| compound | symmetry | case | experiment | functional | remark | result |
|---|---|---|---|---|---|---|
| Sr3AuSn3 | C2/m | - | - | r²SCAN | - | elastic stiffness constant C44 34.3 GPa; elastic stiffness constant C55 24.8 GPa; elastic stiffness constant C66 22.6 GPa; elastic stiffness constant C15 7.5 GPa; elastic stiffness constant C25 2.2 GPa; elastic stiffness constant C35 3.9 GPa |
| Ti2NbCu6Al3 | P4/mmm | -0.5% biaxial strain in the (001) plane | - | GGA-PBEsol | - | volume 13.4 Å3/atom |
| D03 triiron aluminide | - | +3.6% (111) biaxial strain, out-of-plane dimension fixed | unstrained Fe3Al (Fm-3m): saturation moment per atom 1.3 μB | LDA | - | net spin moment 1.63 μ_B/atom |
| orthorhombic Tb3Ru2Ge3 | Cmcm | - | - | r²SCAN | - | compression modulus 108 GPa |
| Fe2Co3 | I4/mmm | - | - | PBEsol+DMFT at 600 K with a fixed double counting | - | spectral weight on magnetic ions normalised to the total at the poorer edge of the DMFT energy gap, assigned 0 if there is no gap or a broad band sets it 0.00 %; mean long-time local moment on iron in dynamical mean-field theory 2.34 μ_B |
| orthorhombic Sr2BiGaSe5 | Cmc21 | at a temperature of 600 K | - | r2SCAN+rVV10 | - | intragrain lattice thermal conductivity along a for a grain size of 100 nm 1.1 W/m·K; phonon thermal conductivity in the b direction inside one 100 nm grain 0.40 W/m·K; c-axis lattice thermal conductivity of a single 100 nm grain 0.49 W/m·K |
| orthorhombic La2Ir3Al9 | Cmcm | - | - | r²SCAN | - | elastic stiffness constant C11 257 GPa; elastic stiffness constant C12 99.0 GPa; elastic stiffness constant C13 60.1 GPa; elastic stiffness constant C22 250 GPa; elastic stiffness constant C23 79.0 GPa; elastic stiffness constant C33 201 GPa |
| tetragonal CrFe2Rh9 | P4/mmm | - | - | r²SCAN | - | local magnetic moment on Cr -2.59 μ_B; local magnetic moment on Fe 3.36 μ_B |
| monoclinic Ca3LaY2Te6 | C2/m | - | - | r2SCAN+rVV10 | - | λ_dip (reflectance) 660 nm; reflectance at the dip 11 % |
| orthorhombic ZrPtSi2 | Cmcm | - | - | GGA-PBEsol | without LO-TO splitting | highest phonon wavenumber at q = 0 (without LO–TO splitting) 475 cm⁻¹ |
| rhombohedral Y8Ga3Te4S | R-3m | - | - | r2SCAN+rVV10 | - | Y 4d PDOS per atom integrated over occupied states 2.0; centre of gravity of the occupied Y 4d states with respect to the Fermi energy -2.50 eV; Ga 4s PDOS per atom integrated over occupied states 1.2; centre of gravity of the occupied Ga 4s states with respect to the Fermi energy -5.94 eV; Ga 4p PDOS per atom integrated over occupied states 2.5; centre of gravity of the occupied Ga 4p states with respect to the Fermi energy -1.07 eV |
| monoclinic TiPd4Au2 | C2/m | - | - | r²SCAN | - | partial DOS of Ti 3d states at EF per eV and Ti atom 1.57; partial DOS of Pd 4d states at EF per eV and Pd atom 0.34; partial DOS of Au 5d states at EF per eV and Au atom 0.17 |
| orthorhombic Mg4TiN4 | Cmcm | temperature: 900, bands: hse06, carriers: holes, doping: 19 | - | strained cells' levels (r2SCAN, without spin-orbit coupling) | - | hole deformation potential 3.6 eV |
| YbAg2Si2 | I4/mmm | - | - | r²SCAN | - | G-modulus 47.8 GPa; Young's modulus of elasticity 122 GPa; Poisson ratio 0.28; ρ_calc 7.98 g/cc; incompressibility K 91.9 GPa; universal anisotropy factor AU 0.10 |
| orthorhombic Ba2ZrO4 | Pbam | - | - | r²SCAN | - | formation energy from the elements -3.26 eV atom⁻¹ |
| SrCaMgSbAs | Cmc21 | - | - | r2SCAN+rVV10 | - | principal component of the electric field gradient at the antimony site -8.17 ×10²¹ V/m²; asymmetry parameter of the electric field gradient at Sb 0.83; Sb quadrupolar coupling magnitude 107 MHz; highest nuclear quadrupole resonance frequency of antimony 29.2 MHz; principal component of the electric field gradient at the arsenic site -5.44 ×10²¹ V/m²; asymmetry parameter of the electric field gradient at As 0.01 |